Simulation summary

rigid-ion Morse (force field) run on TiGeO4 (space group I-4m2) finished: unit cell volume (12 atoms) = 129.5 Å³
MS-B86bl run on TaRu3Ga2 (space group No. 123) finished: unit cell volume (Z = 1) = 85.69 Å³, volume per atom = 14.28 Å³
PBEsol+D3(BJ)-ATM+SOC run on Al4PAs2Sb (space group No. 160) finished: unit cell volume (hexagonal axes) = 554.5 Å³, number of formula units Z = 3
PBE run on Li3Ni8B6 (space group No. 21) finished: unit cell volume = 346.5 Å³, number of formula units Z = 2
r2SCAN run on LaY2Ge4 (space group No. 71) finished: unit cell volume (Z = 2) = 324.2 Å³
PET-OMat-S (machine-learned potential) run on RuPdSi2 (space group P21) finished: unit cell volume = 107.9 Å³, number of formula units Z = 2
SevenNet-0+D3(BJ) (machine-learned potential) run on Sr2CaTeO6 (space group No. 12) finished: unit cell volume (20 atoms) = 281.6 Å³
r2SCAN run on MnCo2Cu4Pt (space group No. 42) finished: unit cell volume (Z = 4) = 394.6 Å³
MACE-MPA-0 (a learned potential that was trained on PBE), at its own relaxed structure and not DFT's run on potassium disilicate (space group No. 9) finished: unit cell volume = 1738 Å³, number of formula units Z = 12
MACE-MPA-0 (machine-learned potential) run on PdAu (space group No. 227) finished: unit cell volume (32 atoms) = 533.1 Å³
r2SCAN run on Fe6PdPt (space group Cmmm) finished: unit cell volume (Z = 2) = 207.7 Å³, volume per atom = 12.98 Å³
r2SCAN run on Sc8Ru3Rh3Si2 (space group Pm-3m) finished: unit cell volume = 267.0 Å³, number of atoms in the cell = 16
MACE-MPA-0 (machine-learned potential) run on MnReIr10 (space group No. 12) finished: unit cell volume (24 atoms) = 344.5 Å³, volume per atom = 14.35 Å³
HSE06 run on Hf2Zr4CoSn2 (space group No. 38) finished: unit cell volume (18 atoms) = 378.3 Å³
HSE06 run on NiSn (space group P213) finished: unit cell volume = 127.7 Å³, number of atoms in the cell = 8
PBE run on MgSc4In2HfO12 (space group No. 5) finished: unit cell volume = 581.2 Å³, number of atoms in the cell = 40
SevenNet-0 (machine-learned potential) run on FeCo2Ni (space group P3m1) finished: unit cell volume (Z = 1) = 41.39 Å³, volume per atom = 10.35 Å³
SevenNet-l3i5 (machine-learned potential) run on Rh3Cu3Ni2 (space group Amm2) finished: unit cell volume = 202.1 Å³, number of atoms in the cell = 16
PET-OMat-S+D3(BJ) (machine-learned potential) run on Ga2Al3Sb5 (space group No. 119) finished: unit cell volume (20 atoms) = 580.1 Å³
r2SCAN+D3(BJ) run on Al4P3As (space group No. 8) finished: unit cell volume (16 atoms) = 333.5 Å³
PBE+D4 run on Li2AuP (space group No. 194) finished: unit cell volume (8 atoms) = 119.5 Å³
r2SCAN run on ThVB4 (space group Cmmm) finished: unit cell volume (Z = 4) = 264.7 Å³
PBE run on W6Mo (space group No. 148) finished: unit cell volume (hexagonal axes, Z = 3) = 337.8 Å³
PBE run on dhcp palladium finished: unit cell volume = 61.45 Å³, number of atoms in the cell = 4